First-principles data

According to r2SCAN+U, Tl2V3O8 [P4bm] has a calculated band gap of 1.72 eV.
According to r2SCAN+rVV10, 1T-TiS2 has a nearest neighbours (Ti–S) of 2.42 Å.
According to HSE06+SOC, In2AlAsSe3 [Cm] has a undoped conductivity over relaxation time (best conducting, 900 K) of 0.0022 ×10¹⁸ per Ω m s, a undoped conductivity over relaxation time (second, 900 K) of 0.0016 ×10¹⁸ per Ω m s and a undoped conductivity over relaxation time (third, 900 K) of 0.00097 ×10¹⁸ per Ω m s.
According to r²SCAN, Sr2AgAu4Ge3 [P-4m2] has a bulk modulus of 80 GPa.
At the HSE06 level, Na2Zn3(SeO3)4 [C2/c] shows a calculated least direct gap of 5.25 eV and a calculated band gap with spin-orbit coupling of 5.12 eV.
At the r²SCAN level, Li4ScIn3Si8O24 [P2] shows a field gradient Vzz (Sc) of 1.38 ×10²¹ V/m², a field gradient's asymmetry (Sc) of 0.92, a quadrupole coupling size (Sc) of 7.36 MHz and a highest NQR line (Sc) of 1.43 MHz.
According to r2SCAN with HSE06 band edges, La on Hg's site in HgBeS2 [I-42d] (remark: further charges may be stable) has a unpaired electrons (charge +1) of 0.00 and a unpaired electrons (charge 0) of 1.
At the GGA-PBEsol level, CaTiCu2 [P4/mmm] shows a Drude plasma energy (in the basal plane) of 4.386 eV, a Drude plasma energy (along c) of 2.224 eV, a resistivity times mean free path, ρλ (mean over directions) of 11.31 10⁻¹⁶ Ω m², a resistivity times mean free path, ρλ (in the basal plane) of 8.457 10⁻¹⁶ Ω m², a resistivity times mean free path, ρλ (along c) of 34.66 10⁻¹⁶ Ω m² and a Poisson's ratio (Hill average) of 0.307.
According to r²SCAN, Y6Si2Se3S [C2/m] has a unscreened plasma energy of free electrons of 3.91 eV, a least unscreened plasma energy over polarisations of 3.60 eV, a lowest plasmon of 16.41 eV, a sunlight absorbed by an opaque piece of 61 %, a daylight through a 10 nm film of 48 % and a width of hyperbolic range of 0.00 eV.
At the r²SCAN level, La2AuGaAl6 [P4mm] (remark: metallic, and in good metals electrons carry most of the heat) shows a bulk over shear modulus of 1.69, a longitudinal sound speed of 5.14 km/s, a transverse sound speed of 2.96 km/s, a mean sound speed of 3.29 km/s, a Debye temperature of 356 K and a minimum lattice thermal conductivity of 0.81 W/(m K).
At the GGA-PBEsol level, Hf4RhPd [Cmmm] shows a density of states within about 0.2 eV of the Fermi level of 0.624 states/eV per atom, a shear modulus (Hill average) of 65.85 GPa, a Young's modulus (Hill average) of 173.0 GPa, a Poisson's ratio (Hill average) of 0.314, a longitudinal speed of sound in a polycrystal of 4.189 km/s and a transverse speed of sound in a polycrystal of 2.183 km/s.
At the r2SCAN+rVV10 level, Cd(NH3)2B6O10N2H6 [Fdd2] shows an electron mass (along c) of 0.54 m_e, an electron mass (along b) of 0.58 m_e and an electron mass (along a) of 0.61 m_e.